DFT results

Task: estimate the r2SCAN+D3(BJ) result for Ga substituting for Hg in Ag2HgGeS3Se in Cm (1 in 4) (remark: doubtful).
Answer: substitution energy -0.40 eV